DFT results

r2SCAN+rVV10 predicts that CuAu-type CuInSe₂ (T/K = 300) has a phonon thermal conductivity of 7.9 W m-1 K-1, a lattice thermal conductivity κ_pure of isotopically pure material of 7.9 W m-1 K-1, a lattice thermal conductivity including grain-boundary scattering (100 nm grains) of 3.4 W m-1 K-1, a lattice thermal diffusivity of 4.8 mm²/s, a volumetric specific heat at constant volume of 1.64 MJ/(m³ K) and a specific-heat-weighted anharmonic phonon linewidth in percent of frequency of 3.9. In the lab, CuInSe2 (chalcopyrite, I-42d) shows a thermal conductivity of 3.7 W/(m K) (300 K).

r2SCAN+rVV10 gives La₄Bi₂SbTe (space group P2/m) an ε2 at 3 eV excluding the intraband (Drude) term of 11 and an ε2 at 5 eV excluding the intraband (Drude) term of 10.

r2SCAN + SOC gives CrFe₄ (space group Fmmm) a mL(Cr) with spins along the a direction of -0.011 μ_B.

r2SCAN+rVV10 predicts that amorphous Nb₁₅.₁Ta₁₃.₄O₇₁.₄ (remark: a learned potential made the glass; the cells have voids) has a minimum thermal conductivity κ_min at 300 K from the Cahill model of 0.74 W m-1 K-1, a high-temperature minimum thermal conductivity (Cahill model) of 0.79 W m-1 K-1, a longitudinal wave velocity of 3.99 km/s and a transverse sound velocity of 2.27 km/s.

HSE06 hybrid DFT predicts that Ba2HfTiO6 (space group Fm-3m) has a calculated direct gap Eg^dir of 4.03 eV, a calculated band gap including spin-orbit coupling of 4.00 eV, a calculated density of 7.34 g/cm3 and an E_compound − E_competing phases of 5 meV atom⁻¹. Experimentally, BaHf0.5Ti0.5O3 (alloy, amorphous) has an optical gap of 4.6 eV (film, spectroscopic ellipsometry).

r2SCAN meta-GGA predicts that Ba₂Cu₃As₄ (space group Ibam) has a modulus of rigidity of 33.8 GPa, a Young modulus of 85.6 GPa, a Poisson's ratio σ of 0.27, a calculated density of 6.36 g/cm3 and a B of 61.2 GPa.

PET-OMat-S (machine-learned potential) predicts that Pt₂AgZn (space group P4/mmm) has a G_VRH of 47.21 GPa, a modulus of elasticity (Hill average) of 128.9 GPa, a single-crystal elastic constant C11 of 249.3 GPa, a single-crystal elastic constant C12 of 90.80 GPa, a single-crystal elastic constant C13 of 143.6 GPa and a single-crystal elastic constant C33 of 184.6 GPa.

r2SCAN+rVV10 gives a Mg₃Te₂Se(010) slab (space group Cc) (Mg termination above Te and, on the other side, MgTeSe termination above Mg) a mean surface energy γ of 0.51 J/m2, a filled surface-state position with respect to the VB maximum of 0.11 eV and an isotropic part of the mean tensile surface stress of 0.2 N/m.

HISS gives CdInAlSe₃Te (space group P1) (+3.6% [100] uniaxial strain) a calculated Eg (direct) of 2.468 eV.

r2SCAN+rVV10 gives SbOCl (space group C2/m) a density-of-states mass of conduction electrons of 2.5 m₀, an effective density of states for electrons at T = 300 K of 9.8e+19 per cm³, a splitting between the lowest and second-lowest conduction bands of 0.49 eV, a mh of 1.2 m₀, a mh* (DOS) of 2.3 m₀ and a valence-band effective DOS at 300 K of 8.5e+19 per cm³.

GW (G₀W₀@r2SCAN) gives huebnerite MnWO₄ a calculated direct gap Eg^dir of 3.26 eV, a calculated band gap including spin-orbit coupling of 3.13 eV, a VBM quasiparticle weight Z of 0.70 and a quasiparticle weight at the conduction band minimum of 0.75.

r2SCAN+rVV10 gives Y₆CN₂ (space group C2/m) a ρ × λ (worst axis) of 62.9 ×10⁻¹⁶ Ω m².